Computed values

Q: What does AMSET without the carriers' screening of phonons (r2SCAN's bands fitted to HSE06's, with spin-orbit coupling) give for Ag2CdSiTe4 (space group #82)?
A: The Seebeck coefficient with 10¹⁹ electrons per cm³ at 600 K by AMSET is -166 μV/K and the rate at which polar phonons scatter electrons in the pure crystal at 600 K is 37.8 per ps.

Q: What does AMSET without the carriers' screening of phonons (r2SCAN's bands fitted to HSE06's, with spin-orbit coupling) give for sulvanite-type Cu3VTe4 (temperature: 600, bands: hse06, carriers: electrons, doping: 19)?
A: The Seebeck coefficient with 10¹⁹ electrons per cm³ at 600 K by AMSET is -531 μV/K, the peak power factor with electrons at 600 K by AMSET is 48.5 μW/(cm K²), the peak power factor with electrons at 600 K by AMSET along the best axis is 48.5 μW/(cm K²), the ratio of the best axis's peak power factor with electrons at 600 K by AMSET to the worst axis's at that doping is 1.0 and the peak figure of merit with electrons at 600 K for an assumed lattice is 1.48.